First-principles data

AlN
functional: RPBE
cell volume: 43.00 Å³
number of atoms in the cell: 4